Simulation summary

Crystal, Symmetry, Theory, Eg (HSE06 starting point for G₀W₀) [eV]
FeO, C2/c, DFT (HSE06), 2.28